Formula, Symmetry, Method, Unit cell volume (Z = 2) [Å³]
triclinic Re3Te2S2Cl, P-1, r2SCAN+rVV10, 385.9